Simulation summary

Rh2NbW3 [Fmm2] by GGA-PBEsol → cell volume 378.4 Å³, number of atoms in the cell 24
InAgNi [P3m1] by GGA-PBEsol → volume of the unit cell 93.70 Å³, number of formula units Z 2